Calculated properties

Calculations on a trigonal MgCl2 (0001)/tetragonal AuI (001) stack with r2SCAN+rVV10 with HSE06 band edges yield a valence offset (film less substrate) of -3.78 eV and a conduction offset (film less substrate) of 1.12 eV.
With r2SCAN+rVV10 with HSE06 band edges, we obtain for Fm-3m Xe(100) on I-42m Cu2CdGeTe4(001) a valence offset (film less substrate) of -3.36 eV and a conduction offset (film less substrate) of 3.09 eV.